Simulation summary

- bismuth triiodide/gallium germanium telluride bilayer: r2SCAN+rVV10 with HSE06 band edges CBO (BiI3 − GaGeTe) -0.912 eV
- SrFI/In2Se3-tet bilayer: r2SCAN+rVV10 with HSE06 band edges CBO (SrFI − In2Se3-tet) 2.20 eV